r2SCAN+U run on monoclinic K2InPuCl6 [P21/c] finished: hull distance = 44 meV atom⁻¹, crystallographic density Dx = 3.34 g/cc
r²SCAN run on monoclinic NaCuP2O7 [Cc] finished: hull distance = 55 meV atom⁻¹, cohesive energy (E_coh) = 4.82 eV/atom, crystallographic density Dx = 2.93 g/cc
r2SCAN+rVV10 run on RbKAu2S2 [Amm2] finished: hull distance = 4 meV atom⁻¹, cohesive energy (E_coh) = 3.43 eV/atom, crystallographic density Dx = 5.84 g/cc, formation energy with SOC = -0.831 eV/atom
r²SCAN run on Na4AlSbO6 [C2] finished: hull distance = 20 meV atom⁻¹, cohesive energy (E_coh) = 4.43 eV/atom, crystallographic density Dx = 4.26 g/cc, formation energy with SOC = -2.135 eV/atom
r²SCAN run on orthorhombic Na2ZnGaF8 [Cmmm] finished: hull distance = 50 meV atom⁻¹, cohesive energy (E_coh) = 3.73 eV/atom, crystallographic density Dx = 3.69 g/cc
r²SCAN run on AlAsTe [P213] finished: hull distance = 92 meV atom⁻¹, cohesive energy (E_coh) = 3.27 eV/atom, crystallographic density Dx = 5.52 g/cc, formation energy with SOC = -0.355 eV/atom
r²SCAN run on NiPu2O8 [C2/m] finished: hull distance = 176 meV atom⁻¹, cohesive energy (E_coh) = 5.10 eV/atom, crystallographic density Dx = 8.32 g/cc, formation energy with SOC = -2.102 eV/atom
r²SCAN run on rhombohedral Ba3Ta2O8 [R-3m] finished: hull distance = 51 meV atom⁻¹, cohesive energy (E_coh) = 6.68 eV/atom, crystallographic density Dx = 6.59 g/cc, formation energy with SOC = -3.232 eV/atom
r2SCAN+rVV10 run on NaPrTe2 [Fd-3m] (remark: 4f levels left out) finished: hull distance = 0.0 meV atom⁻¹, crystallographic density Dx = 5.22 g/cc, formation energy with SOC = -1.563 eV/atom
r²SCAN run on trigonal manganese ferrocyanide [P-31m] finished: hull distance = 191 meV atom⁻¹, cohesive energy (E_coh) = 5.70 eV/atom, crystallographic density Dx = 2.68 g/cc
r2SCAN+rVV10 run on monoclinic SrPbSn2Br8 [P2/m] finished: hull distance = 57 meV atom⁻¹, cohesive energy (E_coh) = 3.22 eV/atom, crystallographic density Dx = 4.56 g/cc, formation energy with SOC = -1.199 eV/atom
r2SCAN+rVV10 run on tetragonal FrMg4P3 [P4/mmm] finished: hull distance = 0.0 meV atom⁻¹, crystallographic density Dx = 3.40 g/cc, formation energy with SOC = -0.800 eV/atom
r2SCAN+U+rVV10 run on monoclinic Cs3TlV2Cl9 [C2/m] finished: hull distance = 49 meV atom⁻¹, crystallographic density Dx = 3.93 g/cc, formation energy with SOC = -1.809 eV/atom
r2SCAN+U+rVV10 run on KTiSnCl6 [C2/c] finished: hull distance = 34 meV atom⁻¹, crystallographic density Dx = 2.65 g/cc, formation energy with SOC = -1.707 eV/atom
r²SCAN run on K2UO2F4 [C2/m] finished: hull distance = 28 meV atom⁻¹, cohesive energy (E_coh) = 5.15 eV/atom, crystallographic density Dx = 4.74 g/cc, formation energy with SOC = -3.343 eV/atom
r²SCAN run on triclinic NaSb5O8 [P-1] finished: hull distance = 0.0 meV atom⁻¹, cohesive energy (E_coh) = 4.10 eV/atom, crystallographic density Dx = 5.21 g/cc, formation energy with SOC = -1.474 eV/atom; vs measured: density 5.36 g/cm³
r²SCAN run on monoclinic CsErP2O7 [P21/c] (remark: 4f levels left out) finished: hull distance = 0.0 meV atom⁻¹, crystallographic density Dx = 4.32 g/cc
r2SCAN+rVV10 run on TcOF4 [P63/m] finished: hull distance = 13 meV atom⁻¹, cohesive energy (E_coh) = 4.32 eV/atom, crystallographic density Dx = 3.55 g/cc; vs measured: density 3.42 g/cm³ (single crystal, trimeric form, X-ray density, X-ray diffraction)
r²SCAN run on monoclinic K3HgF6 [P21/c] finished: hull distance = 2 meV atom⁻¹, cohesive energy (E_coh) = 3.16 eV/atom, crystallographic density Dx = 3.92 g/cc, formation energy with SOC = -2.341 eV/atom
r²SCAN run on triclinic InPO4·H2O [P-1] finished: hull distance = 0.0 meV atom⁻¹, cohesive energy (E_coh) = 4.60 eV/atom, crystallographic density Dx = 4.07 g/cc; vs measured: density 4.088 g/cm³ (triclinic, calculated from X-ray cell)
r²SCAN run on NaSr2GaP3 [C2/m] finished: hull distance = 0.0 meV atom⁻¹, cohesive energy (E_coh) = 3.51 eV/atom, crystallographic density Dx = 3.56 g/cc
r2SCAN+rVV10 run on Rb3Cd2Cl4F3 [Imm2] finished: hull distance = 40 meV atom⁻¹, cohesive energy (E_coh) = 3.36 eV/atom, crystallographic density Dx = 3.86 g/cc
r2SCAN+rVV10 run on monoclinic RbPaBr5 [C2/c] finished: hull distance = 59 meV atom⁻¹, cohesive energy (E_coh) = 3.92 eV/atom, crystallographic density Dx = 4.66 g/cc, formation energy with SOC = -1.759 eV/atom
r2SCAN+U run on tetragonal CsBa2Fe2F11 [I4/mmm] finished: hull distance = 0.0 meV atom⁻¹, crystallographic density Dx = 4.33 g/cc